Computed values

- MgCu2SiSeS3 [Cm, #8]: HSE06 calculated smallest direct band-gap energy E_g,dir 2.71 eV, calculated E_g (with SOC) 2.70 eV
- Sc6MoO12 [R-3]: HSE06 calculated smallest direct band-gap energy E_g,dir 3.93 eV, calculated E_g (with SOC) 3.79 eV
- LiRb2CsBr4 [Cmcm, #63]: HSE06 calculated smallest direct band-gap energy E_g,dir 5.40 eV, calculated E_g (with SOC) 5.26 eV, calculated direct band gap with SOC 5.26 eV
- TaMgCa2O6 [P21/c, #14]: HSE06 calculated smallest direct band-gap energy E_g,dir 0.28 eV
- Fe4OF6 [P-1, #2]: HSE06 calculated smallest direct band-gap energy E_g,dir 3.13 eV
- BaReH9 [P63/mmc]: r²SCAN calculated smallest direct band-gap energy E_g,dir 4.32 eV, calculated E_g (with SOC) 4.07 eV
- CaMgGe [Pnma]: GW (G0W0@HSE06) calculated smallest direct band-gap energy E_g,dir 0.69 eV, Z_VBM 0.76, quasi-particle pole strength at the conduction band bottom 0.77, calculated E_g (with SOC) 0.54 eV, calculated direct band gap with SOC 0.66 eV
- LaRb3Cl6 [R-3, #148]: HSE06 calculated smallest direct band-gap energy E_g,dir 6.61 eV, calculated E_g (with SOC) 6.48 eV